First-principles data

BeTe in P-3m1 | LDA | hole mass (harmonic mean over directions) 0.343 m_e
2H-MoS2 in P63/mmc, vacancy of Mo next to a vacancy of Mo | HSE06 (remark: v_Mo–v_Mo(-1) can rearrange into a lower defect; v_Mo–v_Mo can rearrange into a lower defect; the host may rearrange around v_Mo–v_Mo(-1)) | transition level above valence band (0/-1) 0.21 eV | transition level below conduction band (0/-1) 1.23 eV
SrCrZr$_{2}$N$_{4}$ in Cmcm, orthorhombic | r2SCAN | net moment 0.00 μB/atom
Ca$_{3}$MgTe$_{4}$ in R$\bar{3}$m, rhombohedral | r2SCAN | density 4.40 g/cm³ | energy above competing phases 31 meV/atom | cohesive energy 3.81 eV/atom
Mg$_{2}$Pb$_{2}$Se$_{3}$Te(010) slab in P1, triclinic, 8.3 Å thick film | MS1 (remark: doubtful: it includes the strain energy of another functional's geometry) | surface energy 0.27 J/m2
NbAgSi2 in P4/nmm | HSE03+SOC | density of states within about 0.2 eV of the Fermi level 0.168 states/eV per atom | shear modulus (Hill average) 75.35 GPa | Young's modulus (Hill average) 194.7 GPa | elastic constant C11 244.4 GPa | elastic constant C12 181.9 GPa | elastic constant C13 85.76 GPa
SrAu(SeO3)2 in C2/c | r2SCAN | electron mass (along b) 3.2 m_e
LiVF$_{4}$ in P2/c, monoclinic | HSE06 | calculated band gap 3.59 eV